DFT results

According to r2SCAN, Mg2Zr4C5 (space group P-3m1) has a total magnetic moment of 0.00 μB per formula unit.
According to r2SCAN, Na8MnO6 (space group P63cm, No. 185) (remark: another spin order may be lower) has a magnetic moment of 3.0 μB/formula unit.
According to PBEsol, CuSnO3 (copper metastannate) (space group C2/m, No. 12) (remark: another spin order may be lower) has a total spin moment of 1.0 μB per formula unit.
At the r²SCANh level, LiCaCuS2 (space group P3m1, No. 156) shows a net moment of 0.00 μB/formula unit.
At the HSE06 level, MnCoPdAu6 (space group Cm, No. 8) (remark: another spin order may be lower) shows a magnetic moment per formula unit of 6.74 μB.
At the r²SCAN+rVV10 level, Na24Er7InBr48 (space group P-1) (remark: 4f moments left out) shows a total magnetic moment per formula unit of 0.00 μ_B.
At the LDA level, TiVS2Se2 (space group P3m1, No. 156) (remark: another spin order may be lower) shows a net magnetic moment of 0.63 μB/formula unit.
At the r²SCAN+U level, Mn2O3 (dimanganese trioxide) (space group Pbcn, No. 60) shows a magnetic moment of 0.00 μB per formula unit.
At the r2SCAN level, CsNaWOF6 (space group Cmc21, No. 36) shows a magnetic moment of 0.00 μB per formula unit.
According to r2SCAN, double perovskite Sr2CoNbO6 (space group Fm-3m, No. 225) has a magnetic moment of 0.00 μB/formula unit.
At the r2SCAN level, RbCa(NH2)3 (space group C2/c) shows a net moment of 0.00 μB/formula unit.
According to LDA, NbMoIrPt (space group Pmm2, No. 25) has a net moment of 0.00 μB/formula unit.
According to PBE, Cs3Tl2Pb (space group I4/mmm, No. 139) has a net magnetic moment of 0.00 μB/formula unit.
At the r²SCAN+rVV10 level, Sr2ZrO4 (space group Cmce, No. 64) shows a magnetic moment of 0.00 μB/formula unit.
At the r2SCAN level, V4WRu3 (space group Pmmm, No. 47) shows a total magnetic moment per formula unit of 1.29 μB.
According to r2SCAN, NaAg2 (space group Fd-3m, No. 227) has a net magnetic moment of 0.00 μB/formula unit.
At the r2SCAN level, Li2SrAl2O2N2 (space group P42/m, No. 84) shows a total spin moment of 0.00 μB per formula unit.
At the r²SCAN+rVV10 level, Co3TiS5 (space group Cm, No. 8) shows a total magnetic moment of 1.00 μB/formula unit.
At the PBEsol level, FeCoPt2 (space group Pmm2, No. 25) shows a magnetic moment of 5.30 μB per formula unit.
According to r²SCAN+rVV10, GeO(OH)2 (space group P21, No. 4) has a magnetic moment per formula unit of 0.00 μB.
According to HSE06, ThCl3 (thorium(III) chloride) (space group P63/m, No. 176) has a total magnetic moment of 0.00 μB per formula unit.
According to r2SCAN, HfAu (space group Cmcm, No. 63) has a total spin moment per formula unit of 0.00 μB.
At the r²SCAN+U level, ScCrF6 (space group Fm-3m, No. 225) shows a net magnetic moment of 0.00 μB per formula unit.
According to PBE, CoPdNi (space group I4mm, No. 107) has a total spin moment per formula unit of 2.76 μB.
According to r2SCAN, Fe5Co4Pd (space group P4/m, No. 83) (remark: another spin order may be lower) has a total spin moment of 23.00 μB/formula unit.
According to HSE06, MnPt (space group Pmma) (remark: not the ground state; doubtful) has a net magnetic moment of 4.73 μB/formula unit.
According to N12, In2FeCo9N3 (space group P-3m1, No. 164) (remark: another spin order may be lower) has a total spin moment of 12.37 μB/formula unit.
At the PBEsol+SOC level, ZrCoPtZn (space group F-43m, No. 216) (remark: other calculations of this phase find no net moment) shows a total magnetic moment of 0.98 μB per formula unit.
At the HSE06 level, calcite-type indium(III) borate (space group R-3c, No. 167) shows a net magnetic moment of 0.00 μB/formula unit.
At the r2SCAN level, Fe3Ni (space group Fm-3m, No. 225) shows a magnetic moment per formula unit of 9.39 μB.
At the r2SCAN level, Ta6CoRh5 (space group Immm, No. 71) shows a magnetic moment of 0.41 μB/formula unit.
According to r²SCAN+rVV10, CdCl2 (cadmium dichloride) (space group Pnnm, No. 58) has a magnetic moment per formula unit of 0.00 μB.